Compound  Space group  Functional  Result
monoclinic AlI2Br  C2/m, No. 12  r2SCAN+rVV10  unit-cell volume (16 atoms) 630.4 Å³
tetragonal LuGeS  P4/nmm, No. 129  r2SCAN+SOC  cell volume (Z = 2) 117.8 Å³
rhombohedral Tl2BaTe2  R-3m, No. 166  r2SCAN+rVV10  volume of the conventional unit cell (hexagonal axes) 572.6 Å³; number of atoms in the cell 15
orthorhombic W2CoB2  Immm, No. 71  r²SCAN  volume of the conventional unit cell (Z = 2) 101.6 Å³
orthorhombic La3Ni4As4  Immm, No. 71  r²SCAN  volume of the conventional unit cell 417.6 Å³; number of atoms in the cell 22; volume per atom 18.98 Å³
trigonal RbCrS2O8  P-3, No. 147  OFR2  cell volume V (Z = 1) 162.3 Å³; volume per atom 13.53 Å³
rhombohedral Mg3V2O8  R-3m, No. 166  HSE06  unit cell volume (hexagonal axes, Z = 3) 433.7 Å³
NbVTa2  Fm-3m  r2SCAN+SOC  unit cell volume 269.9 Å³; number of formula units Z 4
FeRuCo4Ga8  P4/mmm  PET-OMat-S (machine-learned potential)  cell volume 192.3 Å³; number of formula units Z 1; volume per atom 13.74 Å³
orthorhombic Hf3TiNi2Pd2Ge4  Cmm2, No. 35  r²SCAN  cell volume V 415.0 Å³; number of formula units Z 2; volume per atom 17.29 Å³
alpha-ThSi2-type CaSi2  -  PET-MAD-S 1.6 (machine-learned potential)  volume of the conventional unit cell (Z = 4) 245.7 Å³
Mg2In5Bi  P4/mmm  PBE  unit cell volume 211.9 Å³; number of formula units Z 1
cubic NiAlPb  F-43m, No. 216  PBEsol  cell volume 218.8 Å³; number of formula units Z 4
Hf2IrAl3  P63/mmc  r²SCAN  volume of the conventional unit cell (12 atoms) 199.3 Å³
hexagonal NbW3Te8  P-6m2, No. 187  LDA  unit-cell volume (Z = 1) 292.0 Å³; volume per atom 24.33 Å³
orthorhombic AgAsO2F2  Cmmm, No. 65  r²SCAN  unit-cell volume (Z = 2) 152.2 Å³